Simulation summary

Q: What does DFT (r2SCAN) give for Ti₅Si₃B (P6₃/mcm)?
A: The volume of the conventional unit cell (Z = 2) is 250.9 Å³ and the volume per atom is 13.94 Å³.